At the r²SCAN level, In2 O6 Sn1 Zn1 (space group R3) shows an average linear thermal expansion coefficient at 100 K of 3.2 ×10⁻⁶ K⁻¹, an average linear thermal expansion coefficient at 200 K of 6.0 ×10⁻⁶ K⁻¹, an average linear thermal expansion coefficient at 300 K of 7.5 ×10⁻⁶ K⁻¹, an average linear thermal expansion coefficient at 400 K of 8.2 ×10⁻⁶ K⁻¹, an average linear thermal expansion coefficient at 500 K of 8.6 ×10⁻⁶ K⁻¹ and an average linear thermal expansion coefficient at 700 K of 9.0 ×10⁻⁶ K⁻¹.